We ran r2SCAN on MnSbS2 in P2/c and found that its magnetic moment is 0.00 Bohr magnetons per atom. When RbAmTe4 in P4/nbm is calculated with r2SCAN+rVV10, the magnetic moment is 1.05 Bohr magnetons per atom.